Computed values

Compound	Space group	System	Theory	Theoretical E_gap [eV]	measured
Ba6CmO8	Fm-3m	-	HSE06	1.4	-
KFePt₃O₈	Cm	-	HSE06	2.9	-
mercuric bromide	Cmc2₁	-	r2SCAN+rVV10	2.6	band gap = 3.5 eV (end member of Hg(BrxI1-x)2)
CrKr₂F₁₀	R-3m	-	r2SCAN+rVV10	1.2	-
K₃NaFe₂O₈	P-3m1	-	HSE06	3.4	-
Ba₂RhPaO₆	Fm-3m	-	HSE06	3.8	-
SrBr2	Pbca	-	HSE06	5.7	-
Rb₂MgCdF₆	Fm-3m	-	optB88-vdW	5.2	-
Sc₄AuC₂As	P-6m2	-	HSE06	0.0	-
CsSrCO₃F	P-6m2	under biaxial strain of -0.75% in the (11-20) plane	PBEsol+D3(BJ)	4.5	-
Ba4SrN2S2	C2/m	-	r2SCAN	0.9	-
cubic perovskite cesium germanium bromide	-	-	HSE06	1.1	-
In4N2AsSb	P-4m2	+1% uniaxial strain along [100]	GAM	0.0	-
Rb₂AuAs	Cmcm	-	HSE06	1.6	-
Cs₅KBi₂	P-6m2	-	r2SCAN+rVV10	0.1	-
InAlSTe	Pm	under biaxial strain of -1% in the (001) plane	HLE17	0.8	-